DFT results

Ni₅CuSb₂ (No. 139) by r2SCAN meta-GGA => volume of the conventional unit cell (16 atoms) 205.6 Å³, volume per atom 12.85 Å³
CsRhUS₃ (No. 63) by r2SCAN+rVV10 => volume of the conventional unit cell 594.7 Å³, number of atoms in the cell 24, volume per atom 24.78 Å³
CeTi2Si2Sb (P4mm) by DFT (PBE) => volume of the conventional unit cell 123.7 Å³, number of atoms in the cell 6, volume per atom 20.61 Å³
ZnS (P63mc) by DFT (PBEsol) => volume of the conventional unit cell 769.7 Å³, number of atoms in the cell 40, volume per atom 19.24 Å³
YBi₂ (No. 64) by PET-MAD-S 1.6 (machine-learned potential) => volume of the conventional unit cell 731.7 Å³, number of atoms in the cell 24
SnSiO₄ (No. 9) by DFT (PBE) => volume of the conventional unit cell 962.0 Å³, number of formula units Z 8
ZnHfN2 (R-3m) by DFT-LDA => volume of the conventional unit cell (hexagonal axes) 159.0 Å³, number of atoms in the cell 12
LaRuSi (No. 129) by DFT (PBE) => volume of the conventional unit cell 129.9 Å³, number of formula units Z 2, volume per atom 21.65 Å³
In₂AlNAs₂ (No. 119) by HSE06 hybrid DFT => volume of the conventional unit cell (Z = 2) 260.4 Å³, volume per atom 21.70 Å³
TeO₂ (No. 152) by r2SCAN meta-GGA => volume of the conventional unit cell (Z = 3) 141.9 Å³
Sn₄PbMgSe₆ (No. 12) by DFT (PBEsol) => volume of the conventional unit cell (Z = 2) 621.6 Å³
FrIn₅S₈ (No. 12) by r2SCAN meta-GGA => volume of the conventional unit cell 689.1 Å³, number of formula units Z 2, volume per atom 24.61 Å³
NbI₂BrCl (No. 47) by r2SCAN+rVV10 => volume of the conventional unit cell (20 atoms) 646.8 Å³
Zr2Ni (I4/mcm) by DFT (PBEsol) => volume of the conventional unit cell 212.3 Å³, number of formula units Z 4
SrMgMnSb₂ (No. 5) by r2SCAN meta-GGA => volume of the conventional unit cell 1174 Å³, number of atoms in the cell 40, volume per atom 29.35 Å³
Mg₆SSe₂Te₃ (No. 6) by MACE-MPA-0 (machine-learned potential) => volume of the conventional unit cell (Z = 1) 358.0 Å³, volume per atom 29.83 Å³
Ca4RhZn3 (Pmm2) by r2SCAN meta-GGA => volume of the conventional unit cell 200.6 Å³, number of atoms in the cell 8, volume per atom 25.08 Å³
Sb₂S₃ (No. 166) by DFT-LDA => volume of the conventional unit cell (hexagonal axes) 341.1 Å³, number of atoms in the cell 15
NaAlS₂ (No. 166) by r2SCAN meta-GGA => volume of the conventional unit cell (hexagonal axes) 214.6 Å³, number of formula units Z 3
Cd₃Mg₃S₂Se₄ (No. 156) by HSE06 hybrid DFT => volume of the conventional unit cell 316.9 Å³, number of atoms in the cell 12
Sb(NH₃)Cl₅ (No. 8) by optB86b-vdW => volume of the conventional unit cell 464.4 Å³, number of atoms in the cell 20
In4AlN2Sb3 (R3m) by r2SCAN+D3(BJ)-ATM => volume of the conventional unit cell (hexagonal axes, Z = 3) 747.6 Å³
Cd₅ZnO₆ (No. 164) by r2SCAN meta-GGA => volume of the conventional unit cell 151.1 Å³, number of formula units Z 1
C16H8Br2N2O2 (P21/c) by r2SCAN+D3(BJ) => volume of the conventional unit cell (60 atoms) 667.3 Å³